Computed values

compound	symmetry	system	method	remark	result
ZB InP	-	N-O pair (NP–OP)	HSE06	-	binding energy (positive if they attract) (N_P(0) + O_P(+1) → N_P–O_P(+1)) 0.13 eV; binding energy (positive if they attract) (N_P(0) + O_P(0) → N_P–O_P(0)) 0.12 eV; binding energy (positive if they attract) (N_P(0) + O_P(0) + e⁻ → N_P–O_P(-1)) 0.24 eV
In$_{x}$Ga$_{1-x}$Sb (x = 0.125)/In$_{x}$Ga$_{1-x}$Sb (x = 0.25), (001) orientation, at the in-plane lattice constant of In$_{0.25}$Ga$_{0.75}$Sb	-	-	HSE06 + SOC	-	electron barrier from the first layer into the second -0.007 eV; hole barrier from the first layer into the second 0.022 eV; calculated first layer's gap 0.305 eV; calculated second layer's gap 0.320 eV
Sc5Ga2Sn2	Cmce	-	r²SCAN	-	interband ε2 (0.5 eV) 52; interband ε2 (0.75 eV) 43; interband ε2 (1 eV) 41; interband ε2 (1.25 eV) 33; interband ε2 (1.5 eV) 23; interband ε2 (2 eV) 12
ZrSrN$_{2}$	R-3m	-	r²SCAN	-	density 5.89 g/cm³; energy above competing phases -85 meV/atom; cohesive energy 5.83 eV/atom
PtSn$_{2}$TiSe$_{8}$	P3m1	neutral Sn vacancy (VSn) (site 2 of 2), 36-atom supercell, referenced to the pure elements	r2SCAN+rVV10	-	formation energy 4.55 eV
Fe$_{2}$Na$_{3}$S$_{4}$	Pnma	-	r²SCAN	-	elastic constant (C11) 54.6 GPa; elastic constant (C12) 11.2 GPa; elastic constant (C13) 13.0 GPa; elastic constant (C22) 64.9 GPa; elastic constant (C23) 15.8 GPa; elastic constant (C33) 43.7 GPa
LaRuSi	P4/nmm	-	r2SCAN+rVV10	-	shear modulus 41 GPa; Young's modulus 105 GPa
GaAu$_{4}$Ag$_{2}$	C2/m	-	r²SCAN	-	nearest neighbours (Au–Ga) 2.62 Å; nearest neighbours (Ag–Au) 2.82 Å
Mg$_{3}$BN$_{3}$	P4/mmm	-1.2% uniaxial deformation along [001]	PET-OMat-S (machine-learned potential)	-	mean lattice thermal conductivity at 300 K 12.92 W/(m K); lattice thermal conductivity across the c axis at 300 K 15.74 W/(m K); lattice thermal conductivity along the c axis at 300 K 7.265 W/(m K); mean lattice thermal conductivity at 300 K with a single isotope of each element 13.28 W/(m K)
NiFe3Sb2(PO4)6	R3	-	HSE06	-	calculated band gap 1.20 eV
Zr2AgGa2	P4/mbm	-	r²SCAN	-	volume 18.6 Å³ per atom
TiBiO$_{3}$	Ima2	-	r2SCAN+U+rVV10	-	formation energy -2.41 eV per atom
ZrCrSc$_{2}$S$_{6}$	R3	-	HSE06	-	calculated least direct gap 0.64 eV
AuGeTe$_{4}$	-	film with its surfaces parallel to the (100) planes, about 10 Å thick, orientation given in the ordered crystal's axes, with selenium in place of the outermost tellurium	PBEsol	doubtful	density of states within about 0.2 eV of the Fermi level 0.450 states/eV per atom
IrTa$_{3}$N	Cmcm	-	r²SCAN	-	states at Fermi level with spin-orbit coupling 0.62 per eV per atom; cohesive energy with spin-orbit coupling 7.59 eV/atom
perovskite MgKF$_{3}$	-	K-on-Mg antisite (KMg)	HSE06	further charges may be stable	transition level above valence band (0/-1) 1.38 eV; transition level below conduction band (0/-1) 8.23 eV